First-principles data

formula & space group & system & measured & functional & computed energy band gap [eV] \\
\hline
FrTl3Br4 & Cmmm & - & - & DFT-HSE06 & 3.36 \\
C16H6N4O4 & P2_1 & - & - & MN15-L & 1.54 \\
SrAgSCl & P4/nmm & uniaxially strained by +1.2% along [001] & - & DFT-HSE06 & 2.14 \\
La5Ag3 (110) & P4/mmm & 10.6 Å slab & - & HSEsol & 0.00 \\
HoY2O4I & P4/mmm & - & - & DFT-HSE06 & 2.63 \\
Cs5BaBr6 & C2/m & - & - & r²SCAN+rVV10 & 0.00 \\
Nb3V3O8 & P2/m & - & - & r²SCAN+U & 0.79 \\
Cd8SeTe7 & P-42m & - & - & HISS & 1.90 \\
LuScTe2BrCl & Pmm2 & +1.5% biaxial strain in the (001) plane & - & r²SCAN+D3(BJ) & 0.93 \\
SrZn2As2 & P-3m1 & - & - & HSE06@PBE & 1.09 \\
BaO & P63/mmc & - & BaO (Fm-3m): band gap 4.2 eV (single crystal) & DFT-HSE06 & 3.68 \\
rock-salt indium monoarsenide & Fm-3m & +2% equibiaxial strain in (001), other strain components zero & unstrained InAs (zincblende, F-43m): band gap 0.35 eV (300 K) & DFT (LDA) & 0.00 \\
Ba2CuMo2F14 & C2/c & - & - & r²SCAN+U & 1.96 \\
La2Np2O7 & Fd-3m & - & - & DFT-HSE06 & 2.43 \\
C4H6I2N2Zn & Cmcm & pressurized to 4 GPa & - & RS-DDH & 5.76 \\
half-Heusler HfRhBi & - & - & - & DFT (LDA) & 0.51 \\
Li2CdRuF8 & Cmmm & - & - & DFT-r2SCAN & 1.08 \\
NaLiTlBr3 & P2_1/m & - & - & DFT-HSE06 & 4.47 \\
Li2YO6I & R-3 & pressurized to 12 GPa & - & DFT-r2SCAN & 4.13 \\
Zn5SnSi & P4/mmm & - & - & vdW-DF & 0.00 \\
CdGdNiGe2 & F222 & - & - & DFT-PBEsol & 0.00 \\
HfInTe2 & R-3m & - & - & DFT-HSE06 & 0.00 \\
K2SrZrSe4 & P2/m & - & - & DFT-HSE06 & 1.57 \\
Hf3Ni2Pd2As4 & Pm & - & - & DFT-HSE06 & 0.00 \\